self-consistent phonons (a learned potential corrected by r²SCAN+rVV10, on DFT's structure as the potential relaxed it when warm) run on AlSiTe3 (P-31m, trigonal), temperature: 300 finished: SCPH lowest static phonon frequency of the superlattice at 300 K with an interatomic potential corrected to the r2SCAN level = 15 1/cm, static frequency of the softest cell-doubling mode at 300 K (SCPH, r2SCAN-corrected potential) = 15 1/cm, static frequency of the lowest Γ-point optical phonon at 300 K from SCPH with an r2SCAN-corrected potential = 66 1/cm, degree of anharmonicity at 300 K (SCPH, machine-learned potential corrected to r2SCAN+rVV10) = 0.22, V(300 K) from SCPH with an ML potential corrected to r²SCAN = 29.50 A^3/atom, vibrational free energy at 300 K from SCPH with an r2SCAN-corrected potential = -29.1 meV per atom
self-consistent phonons (a learned potential corrected by r²SCAN+rVV10, on DFT's structure as the potential relaxed it when warm) run on Pr3LiNa2Cl12 (P1, triclinic), temperature: 300 finished: SCPH lowest static phonon frequency of the superlattice at 300 K with an interatomic potential corrected to the r2SCAN level = 16 1/cm, static frequency of the softest cell-doubling mode at 300 K (SCPH, r2SCAN-corrected potential) = 17 1/cm, static frequency of the lowest Γ-point optical phonon at 300 K from SCPH with an r2SCAN-corrected potential = 22 1/cm, lowest optical ω_static(Γ), if polar (SCPH, 300 K, r2SCAN-corrected MLP) = 22 1/cm, degree of anharmonicity at 300 K (SCPH, machine-learned potential corrected to r2SCAN+rVV10) = 0.34, vibrational free energy at 300 K from SCPH with an r2SCAN-corrected potential = -27.0 meV per atom